With r2SCAN meta-GGA, we obtain for Ba2Pd6ZnGe (space group C2/m) a lightness (L*) of 77, a CIELAB red-green coordinate a* of 0.00, a CIELAB b* (+ yellow, − blue) of -2 and a C*ab of 2.